When 3R-ZrCl<sub>2</sub> is calculated with r2SCAN meta-GGA, the Kurtz–Perry effective second-harmonic generation coefficient d<sub>KP</sub> is 131 pm/V, the max. d<sub>SHG</sub> (all polarizations parallel) is 189 pm/V and the nonlinear optical Miller delta δ<sub>M</sub> is 0.270 pm/V.
When Hf-site vanadium in a-O<sub>0.6667</sub>Hf<sub>0.3333</sub> is calculated with HSE06 hybrid DFT (remark: this method missed its lab check; a learned potential made the glass), the standard deviation of the vertical +1 → 0 trap level above the valence band edge, taken over sites is 0.34 eV, the standard deviation of the vertical 0 → +1 trap level above the valence band edge, taken over sites is 0.28 eV, the standard deviation of the vertical 0 → -1 trap level above the valence band edge, taken over sites is 0.36 eV, the standard deviation of the vertical -1 → 0 trap level above the valence band edge, taken over sites is 0.34 eV and the standard deviation of the vertical -2 → -1 trap level above the valence band edge, taken over sites is 0.40 eV.
We ran r2SCAN meta-GGA on Ra4YIr3O12 [R-3m] and found that its N(E<sub>F</sub>) is 0.37 per eV per atom.
We ran r2SCAN meta-GGA on Ti<sub>2</sub>Ir<sub>3</sub> [I4/mmm, No. 139] and found that its ΔH<sub>f</sub> is -0.73 eV per atom.
When Y<sub>8</sub>P<sub>3</sub>OS<sub>4</sub> [R-3m, No. 166] is calculated with r2SCAN meta-GGA, the mean Bader effective charge Q<sub>B</sub> of Y is 1.78 e, the mean Bader effective charge Q<sub>B</sub> of P is -2.08 e, the mean Bader effective charge Q<sub>B</sub> of O is -1.58 e and the mean Bader effective charge Q<sub>B</sub> of S is -1.61 e.
When OsRuRh<sub>8</sub> [P2/m, No. 10] (-1% biaxial strain parallel to (100)) is calculated with OFR2 (remark: doubtful: the average over energy may be far from the value at the Fermi level itself, and can even change the other way), the electronic density of states near the Fermi level (within about 0.2 eV) is 1.154 states/eV per atom.
When the (31-1) facet of Ba<sub>2</sub>Cu(BO<sub>3</sub>)<sub>2</sub> [C2/m, No. 12] (outermost layer O, subsurface B) is calculated with r2SCAN meta-GGA, the on-site magnetic moment μ of the outermost Cu atoms is 0.60 μ_B.
We ran r2SCAN+U shifted to the HSE06 gap on MnIn<sub>2</sub>SnO<sub>6</sub> [R3, No. 146] and found that its long-wavelength index of refraction is 2.01, its high-frequency dielectric constant ε<sub>∞</sub> is 4.03, its index of refraction at 589 nm is 2.07, its long-wavelength refractive-index anisotropy is 0.044, its optical anisotropy Δn (589 nm) is 0.045 and its direct-transition absorption onset at α = 1 × 10⁴ cm⁻¹ is 2.93 eV.
When SnF<sub>4</sub> [I4/mmm, No. 139] is calculated with r2SCAN and r2SCAN+rVV10, the high-frequency dielectric constant ε<sub>∞</sub> is 2.37, the ε<sub>ion</sub> is 6.04, the RI is 1.54, the birefringence magnitude is 0.007, the R (below E<sub>g</sub>) is 0.045 and the α<sub>el</sub> is 4.74 Å³ per formula unit.
When HfZrZn [I4mm] is calculated with r2SCAN meta-GGA, the imaginary part of the interband dielectric function at 0.5 eV is 25, the imaginary part of the interband dielectric function at 0.75 eV is 27, the imaginary part of the interband dielectric function at 1 eV is 29, the imaginary part of the interband dielectric function at 1.25 eV is 24, the imaginary part of the interband dielectric function at 1.5 eV is 21 and the imaginary part of the interband dielectric function at 2 eV is 26.
We ran r2SCAN meta-GGA on SrAu<sub>2</sub>InGa [I-4m2, No. 119] and found that its absorption cross section per unit volume of a small sphere in water from 400 to 700 nm is 28 μm²/μm³ and its absorption cross section per unit volume of a small sphere in water from 700 to 1350 nm is 4.5 μm²/μm³.
When LaY<sub>5</sub>Bi<sub>6</sub> [C2/m, No. 12] is calculated with SOGGA, the electronic density of states near the Fermi level (within about 0.4 eV) is 0.184 states/eV per atom.
We ran r2SCAN+rVV10 on a-Sn<sub>0.71</sub>W<sub>0.16</sub>Mg<sub>0.13</sub>O<sub>2.03</sub> (remark: a learned potential made the glass; this method failed its lab check; its conductivities tend to be low) and found that its thermal conductivity (Allen-Feldman, 100 K) is 0.384 W/(m K), its thermal conductivity (Allen-Feldman, 150 K) is 0.516 W/(m K), its thermal conductivity (Allen-Feldman, 200 K) is 0.607 W/(m K), its thermal conductivity (Allen-Feldman, 250 K) is 0.671 W/(m K), its thermal conductivity (Allen-Feldman, 400 K) is 0.775 W/(m K) and its thermal conductivity (Allen-Feldman, 500 K) is 0.807 W/(m K).
When CaGeN [P4/nmm, No. 129] is calculated with r2SCAN meta-GGA, the total magnetic moment per atom is 0.00 μB per atom.
When Fd-3m LiGa(111)/P-6m2 NbN(10-11) is calculated with r2SCAN+rVV10, the interfacial work of separation is 2.52 J/m², the shortest nearest-neighbour distance across the interface is 2.03 angstrom and the contact potential is -0.46 eV.
We ran r2SCAN meta-GGA on the (110) facet of In<sub>2</sub>Ge [Fm-3m, No. 225] (11.9 Å thick film) and found that its electronic density of states near the Fermi level (within about 0.2 eV) is 0.513 states/eV per atom.